DFT (r2SCAN) predicts that Zr3Ti3AgIn (space group R3) has a unit-cell volume (hexagonal axes, Z = 3) of 470.2 Å³. DFT (PBE) gives vacancy-ordered double perovskite caesium hexachlorogermanate (space group Fm-3m) a unit-cell volume of 1190 Å³ and a number of formula units Z of 4. DFT (r2SCAN) gives Co4Se7S (space group R3) a unit-cell volume (hexagonal axes) of 572.8 Å³ and a number of formula units Z of 3. PET-OMAD-S (machine-learned potential) gives Zn3CdSSe2Te (space group Pm) a unit-cell volume of 194.5 Å³ and a number of formula units Z of 1.